Simulation summary

Q: What does r²SCAN give for ScIr₅Al₄ (P4/mmm, tetragonal)?
A: The volume of the conventional unit cell is 140.8 Å³, the number of atoms in the cell is 10 and the volume per atom is 14.08 Å³.

Task: estimate the GGA-PBEsol result for Pt₃Ag₂Cu₂ (I4mm, tetragonal).
Answer: volume of the unit cell (Z = 2) 201.4 Å³ and volume per atom 14.39 Å³